Calculations on La2IrIn8 intermetallic (space group #123) with DFT (r2SCAN) yield a resistivity at 300 K (a) of 18 μΩ cm and a resistivity at 300 K (c) of 47 μΩ cm.